DFT results

- Ca-La-Pd-Pt compound Ca2La2PdPt2 (C2/m): DFT-r2SCAN hyperbolic window width 0.00 eV, ⟨ε_2^inter⟩ (800–2500 nm) 31
- K-Sr-Bi compound KSrBi (Pnma): r2SCAN+rVV10 single-crystal elastic constant C44 11.9 GPa, single-crystal elastic constant C55 12.2 GPa, single-crystal elastic constant C66 13.3 GPa
- CoZrSbO6 (P42nm): r2SCAN+U and HSE06 maximum longitudinal piezoelectric coefficient e_33* 0.49 C m⁻², largest longitudinal piezoelectric charge coefficient 2.1 pC/N, maximum shear piezoelectric coefficient d 4.4 pC/N, magnitude of d_h 1.7 pC/N, largest longitudinal piezoelectric voltage constant 8.2 mV m/N, maximum piezoelectric coupling k² for the thickness mode 0.3 %
- ordered SrZr0.2Ti0.8O3(01-18) slab (R-3m): DFT-r2SCAN surface energy γ 1.19 J m-2
- RbTa(PO4)2 (C2/m): DFT-r2SCAN average electron effective mass 1.60 m₀
- HfZr2Se3Te3 (Cm): N12-SX calculated energy gap 0.00 eV
- La-Rh-Pd compound La4Rh3Pd (Pmm2): DFT-r2SCAN shear modulus of elasticity 18.4 GPa, elastic modulus (E) 51.2 GPa, Poisson coefficient 0.39, ρ_calc 8.38 g/cm³, incompressibility K 78.4 GPa, universal elastic anisotropy index 1.1
- Sr3Cu2Sc2O5S2 (I4/mmm): DFT-r2SCAN formation energy -2.65 eV/atom
- Hg3Ni3PdO8 (C2/m): r2SCAN+U volume per atom 12.8 Å^3/atom
- AgGaP2S6 (C2): r2SCAN + spin-orbit coupling σ/τ (undoped, best-conducting axis, 900 K) 0.0022 ×10¹⁸ per Ω m s, undoped conductivity-to-relaxation-time ratio in the second most conductive principal direction at 900 K 0.0021 ×10¹⁸ per Ω m s, undoped σ/τ along the least conducting axis at 900 K 0.0012 ×10¹⁸ per Ω m s
- LaTh2Ru3 (Pmmn): DFT-r2SCAN volume per atom 22.5 Å^3/atom
- manganese rhodium arsenide (MnRhAs) (Pnma): DFT-r2SCAN μ_0M 0.97 T, DOS spin polarization at E_F -12 %
- InGa2Al2As5 (I-4m2), +3% uniaxial strain along [110]: DFT-PBEsol calculated energy gap 0.45 eV
- yttrium silver tin selenide (YAgSnSe3) (Cmcm): DFT-r2SCAN closest Ag–Se contact distance 2.59 Å, closest Y–Se contact distance 2.89 Å, closest Sn–Se contact distance 2.99 Å
- Co(H2PO2)Cl·H2O (Pbca): r2SCAN+U+rVV10 convex hull distance ΔE_hull 15 meV atom⁻¹, ρ_calc 2.64 g/cm³
- TiC(100) (Fm-3m) on top of La2O2Te(103) (I4/mmm): r2SCAN+rVV10 with HSE06 band edges (remark: this method failed a lab check: a barrier's change between two metals on one substrate) electron injection barrier 2.12 eV, hole injection barrier 0.49 eV
- Sc6PS2 (C2/m): DFT-r2SCAN formation energy -1.28 eV/atom
- chalcopyrite CuInSe2 (I-42d), reaction: uptake_O2: the RPA on a reaction (on r2SCAN's orbitals, with some energies from r2SCAN+rVV10) (remark: with the correction of another form of a product) RPA energy release (−ΔE) for the O2 uptake reaction 3.85 eV per molecule
- Cu-In-Sn compound CuInSn4 (C2/c): DFT-r2SCAN small-sphere absorption in water over the 400–700 nm range 6.8 μm²/μm³, small-sphere absorption in water over the 700–1350 nm range 1.6 μm²/μm³
- Ba8Sr7Bi8CdIn8O48(1-11) slab (P1): DFT-r2SCAN (remark: may be polar) surface energy γ 1.07 J m-2
- Mg2PSe (R3m): DFT-r2SCAN vibrational contribution to the free energy at 50 K 37 meV atom⁻¹, vibrational contribution to the free energy at 100 K 34 meV atom⁻¹, vibrational contribution to the free energy at 200 K 18 meV atom⁻¹, vibrational contribution to the free energy at 298 K -8 meV atom⁻¹, vibrational contribution to the free energy at 600 K -129 meV atom⁻¹, vibrational contribution to the free energy at 1000 K -349 meV atom⁻¹
- strontium lanthanum cobalt hydride (SrLaCoH6) (F-43m), Vac_La^0, 36-atom cell: DFT-HSE06 (remark: doubtful) total spin magnetic moment of the cell 5 μ_B
- tungsten hafnium carbide (W2Hf2C3) (C2/m): DFT-r2SCAN DOS within ~0.2 eV of E_F 0.382 states/eV per atom
- Rh-Cu compound RhCu7 (P4/mmm): DFT-r2SCAN ρ_ab (phonon-limited, 300 K) 5.892 μΩ cm, phonon-induced electrical resistivity in the c direction at 300 K 5.532 μΩ cm, electron-phonon mass enhancement parameter λ 0.160, 300 K electron mean free path 18.45 nm